{"formula": "PtCo3Fe3Mn", "sg": "#25", "xc": "MACE-MPA-0 (machine-learned potential)", "volume of the conventional unit cell (8 atoms) [Å³]": 98.36}
{"formula": "Ga2SrP2", "sg": "#194", "xc": "r2SCAN", "conventional cell volume [Å³]": 223.6, "number of formula units Z": 2}
{"formula": "Pd5Ru4", "sg": "#139", "xc": "GAM", "unit-cell volume (Z = 2) [Å³]": 268.1, "volume per atom [Å³]": 14.90}
{"formula": "Ba2LaTaO6", "sg": "C2/m", "xc": "LDA", "cell volume V [Å³]": 309.7, "number of atoms in the cell": 20, "volume per atom [Å³]": 15.49}
{"formula": "NpIn2HgBr6", "sg": "#146", "xc": "r2SCAN+rVV10", "volume of the conventional unit cell (hexagonal axes, Z = 3) [Å³]": 1166}
{"formula": "Ga3P2Sb", "sg": "#8", "xc": "PET-OMAD-S (machine-learned potential)", "unit cell volume [Å³]": 543.4, "number of atoms in the cell": 24}
{"formula": "Hg3Zn3BeS7", "sg": "#160", "xc": "PBE", "unit cell volume (hexagonal axes) [Å³]": 943.9, "number of atoms in the cell": 42}
{"formula": "Li2PbGeS4", "sg": "I-42m", "xc": "PBEsol", "cell volume [Å³]": 323.8, "number of formula units Z": 2, "volume per atom [Å³]": 20.24}
{"formula": "orthorhombic OsB2", "sg": "Pmmn", "xc": "PET-OMat-S (machine-learned potential)", "cell volume (6 atoms) [Å³]": 55.76}
{"formula": "Ag2ZnGeS4", "sg": "I-42m", "xc": "r2SCAN", "unit cell volume [Å³]": 342.9, "number of formula units Z": 2}
{"formula": "Sb2Al2N3P", "sg": "#156", "xc": "PBEsol", "cell volume V [Å³]": 120.7, "number of atoms in the cell": 8}
{"formula": "AlIn3S8", "sg": "Cm", "xc": "rVV10", "volume of the unit cell [Å³]": 540.3, "number of atoms in the cell": 24}
{"formula": "Cu2GeS2Te", "sg": "Imm2", "xc": "r2SCAN+rVV10", "volume of the conventional unit cell [Å³]": 246.9, "number of formula units Z": 2, "volume per atom [Å³]": 20.57}
{"formula": "Zn2CuBa", "sg": "#160", "xc": "r2SCAN", "unit cell volume (hexagonal axes, 12 atoms) [Å³]": 281.7}
{"formula": "InB3P2Sb2", "sg": "#160", "xc": "r2SCAN", "unit cell volume (hexagonal axes, 24 atoms) [Å³]": 437.2, "volume per atom [Å³]": 18.22}
{"formula": "NiCoMo4W4", "sg": "#1", "xc": "r2SCAN", "volume of the conventional unit cell (10 atoms) [Å³]": 150.0}